beryllonite (sodium beryllium phosphate) [P2₁/c]
functional: B3LYP
volume of the conventional unit cell: 922.3 Å³
number of formula units Z: 12

Na₂O₆OsSb [C2/m]
functional: r²SCAN
volume of the conventional unit cell (Z = 2): 224.8 Å³